Simulation summary

Q: What does r2SCAN+rVV10 give for Sn3GeTe4 (space group Pm-3m)?
A: The total magnetic moment per formula unit is 0.00 μB.

Q: What does DFT (PBEsol) give for tetragonal LaCoNb₂O₇Cl (space group P4/mmm, #123) (remark: another spin order may be lower)?
A: The total spin moment is 3.02 μB/formula unit.